Crystal & Space group & Case & Theory & Remark & Result \\
\hline
CoPt5 & Amm2 & neutral Pt vacancy (site 1 of 5), 36-atom cell & PBEsol+DMFT & - & largest persistent d-electron local moment in the paramagnet 1.866 μB; largest instantaneous d-shell magnetic moment 2.019 μB \\
Bi$_{2}$ZnSe$_{4}$ & No. 12 & - & r2SCAN+rVV10 & - & average atomic basin volume of bismuth from Bader analysis 24.3 Å3; average atomic basin volume of zinc from Bader analysis 13.1 Å3; average atomic basin volume of selenium from Bader analysis 30.2 Å3 \\
indium monoxide & No. 139 & - & HSE06+SOC & - & undoped a-axis Seebeck coefficient at 900 K -833 uV/K; thermopower S (undoped, c direction, 900 K) -99 uV/K \\
Rb$_{3}$NdAc$_{2}$O$_{6}$ & No. 12 & - & r2SCAN & - & actinium 5f occupation number per atom 0.5; actinium 5f band centre (filled states only, valence band top at zero) -0.93 eV; oxygen 2p occupation number per atom 5.0; oxygen 2p band centre (filled states only, valence band top at zero) -0.97 eV \\
Ca0.5Pb0.5HfO3/Y0.5Bi0.5Sc0.75Lu0.25O3 on Y0.5Bi0.5Sc0.75Lu0.25O3(001) & - & - & a dielectric-dependent hybrid+SOC & this method failed a lab check: barrier for electrons & electron barrier from Ca$_{0.5}$Pb$_{0.5}$HfO$_{3}$ into Y$_{0.5}$Bi$_{0.5}$Sc$_{0.75}$Lu$_{0.25}$O$_{3}$ -0.301 eV \\
palladium dioxide & No. 186 & - & r2SCAN+rVV10 & - & F$_{vib}$(50 K) 79 meV atom⁻¹; F$_{vib}$(100 K) 78 meV atom⁻¹; F$_{vib}$(200 K) 72 meV atom⁻¹; F$_{vib}$(298 K) 60 meV atom⁻¹; F$_{vib}$(600 K) -11 meV atom⁻¹; F$_{vib}$(1000 K) -158 meV atom⁻¹ \\
YPd4CuSn2 & R-3m & - & r2SCAN & - & electric field gradient V$_{zz}$ at Sn 8.16 ×10²¹ V/m²; (V$_{xx}$ − V$_{yy}$)/V$_{zz}$ at the Sn site 0.00 \\
WC-type niobium nitride & - & applied [11-20]–[0001] shear of +1.2% & r2SCAN & - & average distance from each atom to its closest neighbor 2.219 Å; shortest bond length from N to its first coordination sphere 2.219 Å; first-shell N bond distance (max.) 2.242 Å \\